Calculated properties

barium hexafluoroplumbate (R-3), sodium interstitial defect by DFT (r2SCAN) => volume that one added Na atom takes up 48.4 Å³, change of the cell's net moment with one Na atom added 0.00 μB